Calculated properties

Calculations on rhombohedral Hf2TiTe6 [R-3] with PBEsol+DMFT yield a γel of 7.938 mJ/(mol K²).

Calculations on cubic MoNi3 [Pm-3n] with PBEsol+DMFT yield a γel of 3.336 mJ/(mol K²).

Calculations on Nb6C [P-31m] (on the lattice of Zr6C) with PBEsol+DMFT yield a γel of 22.351 mJ/(mol K²).

Calculations on tetragonal YNi4Sn6 [I-42m] with PBEsol+DMFT yield a γel of 15.55 mJ/(mol K²).

With PBEsol+DMFT, we obtain for a (001)-oriented orthorhombic PdNi2P surface [Cmcm] (9.7 Å film) a γel of 7.708 mJ/(mol K²).

With PBEsol+DMFT, we obtain for cubic RhPtAs [F-43m] a γel of 6.546 mJ/(mol K²).

Calculations on rhombohedral Pt5Ni3 [R-3m] with PBEsol+DMFT yield a γel of 83.44 mJ/(mol K²).

With PBEsol+DMFT, we obtain for monoclinic LaLuCu2O5 [Cm] (+3.6% uniaxial strain along [010], other dimensions held) a γel of 12.753 mJ/(mol K²).

Calculations on hexagonal ScFeSb [P6_3mc] with PBEsol+DMFT yield a γel of 33.63 mJ/(mol K²).

Calculations on SrTiPd2Al [I-4m2] with PBEsol+DMFT yield a γel of 22.635 mJ/(mol K²).

With PBEsol+DMFT, we obtain for monoclinic Fe3In4 [C2/m] (at 8 GPa) a γel of 96.88 mJ/(mol K²).

With PBEsol+DMFT, we obtain for rutile NbO2 [P4_2/mnm] a γel of 4.182 mJ/(mol K²).